Simulation summary

Rh in Fm-3m
functional: DFT (PBEsol)
unit cell volume (4 atoms): 53.97 Å³
volume per atom: 13.49 Å³

ZrNbP2 in R3m
functional: DFT (r2SCAN)
unit cell volume (hexagonal axes, 12 atoms): 208.4 Å³